Computed values

monoclinic Tl3RbBr6 (P21/c, #14)
functional: r2SCAN+rVV10
energy separation ΔE to the next valence band: 0.00 eV

orthorhombic Mo2InKO8 (Pnma, #62)
functional: r2SCAN
energy separation ΔE to the next valence band: 0.00 eV